Formula & Space group & Method & Plasma frequency [eV] & Rms Fermi velocity [×10⁵ m/s] & Resistivity times mean free path [×10⁻¹⁶ Ω m²] & Lowest plasma frequency [eV] & Highest plasma frequency [eV] & Resistivity times mean free path along best axis [×10⁻¹⁶ Ω m²] \\
\hline
hexagonal SrLaNi8B2 & P6/mmm & r2SCAN & 3.04 & 3.78 & 20.9 & 2.08 & 4.36 & 10.3 \\
Ca$_{2}$Cu$_{3}$AlSi$_{4}$ & P-4m2 & r2SCAN & 4.84 & 8.41 & 18.3 & 2.08 & 5.75 & 13.1 \\
Sr$_{2}$MgPtO$_{6}$ & R-3 & r2SCAN & 1.79 & 2.13 & 35.3 & 1.75 & 1.88 & 32.0 \\
Hf4CuSi3 & Pmm2 & r2SCAN & 3.71 & 4.36 & 16.2 & 2.60 & 4.50 & 11.2 \\
Mg$_{4}$Pt$_{15}$Zn & P4/mmm & r2SCAN & 5.74 & 4.45 & 7.59 & 5.21 & 5.98 & 7.00 \\
Mg2Ag4Ga & P1 & r2SCAN & 5.83 & 9.41 & 14.5 & 5.43 & 6.27 & 12.9 \\
Y3Zn9In2 & Immm & r2SCAN & 3.99 & 5.61 & 18.4 & 3.15 & 4.81 & 13.6 \\
NiSbSe & Pmn21 & r2SCAN & 3.89 & 4.71 & 16.4 & 3.54 & 4.13 & 14.7 \\